First-principles data

## MnPd₂Zn (I4/mmm)
r2SCAN meta-GGA results
net moment: 0.00 μB per atom

## LaNi₄Al₈ (I4/mmm)
r2SCAN meta-GGA results
quadrupole coupling size (Ni): 9.98 MHz
highest NQR line (Ni): 5.08 MHz

## monoclinic GeP (C2/m), at 300 K
r2SCAN+rVV10 results
lattice thermal conductivity (a): 7.5 W/(m K)
lattice thermal conductivity (b): 48 W/(m K)
lattice thermal conductivity (c): 11 W/(m K)

## MgAl₂GeAs₄ (I-4)
r2SCAN+rVV10 results
energy of formation: -0.45 eV per atom